First-principles data

compound & space group & method & density [g/cm³] \\
\hline
UNiAs2 & P4/nmm & DFT-r2SCAN & 10.1 \\